Calculated properties

LiCrTe2 (space group R-3m, no. 166)
functional: PET-OMat-S (machine-learned potential)
unit cell volume (hexagonal axes): 348.3 Å³
number of formula units Z: 3

Hf4Te3Se5 (space group Pm, no. 6)
functional: GGA-PBEsol
volume of the conventional unit cell: 314.0 Å³
number of formula units Z: 1
volume per atom: 26.17 Å³

Zn2OS (space group Cm, no. 8)
functional: SevenNet-l3i5 (machine-learned potential)
unit cell volume (16 atoms): 253.0 Å³

Ru2O5 (space group C2/m, no. 12)
functional: MACE-MPA-0 (machine-learned potential)
unit-cell volume (14 atoms): 187.0 Å³

Ta2Cu3 (space group I4/mmm)
functional: PET-OMat-S (machine-learned potential)
cell volume (Z = 2): 144.1 Å³
volume per atom: 14.41 Å³

RuAsSe (space group P21/c, no. 14)
functional: PET-OMat-S (machine-learned potential)
cell volume (Z = 4): 215.8 Å³

Tl2Te5 (space group I4/m, no. 87)
functional: PET-OMAD-S (machine-learned potential)
volume of the unit cell (14 atoms): 474.6 Å³

Y3InO6 (space group Pc, no. 7)
functional: MACE-MPA-0 (machine-learned potential)
cell volume: 281.1 Å³
number of atoms in the cell: 20

Sb4SiSe4S4 (space group Imm2, no. 44)
functional: GGA-PBEsol
unit cell volume: 697.1 Å³
number of formula units Z: 2

Y5Ir4Ge10 (space group P4/mbm, no. 127)
functional: r²SCAN
unit-cell volume: 727.3 Å³
number of atoms in the cell: 38

body-centered cubic Nb
functional: LDA
unit-cell volume: 34.21 Å³
number of atoms in the cell: 2

MgCdBe2S4 (space group P3m1, no. 156)
functional: WC
unit cell volume (8 atoms): 149.2 Å³
volume per atom: 18.65 Å³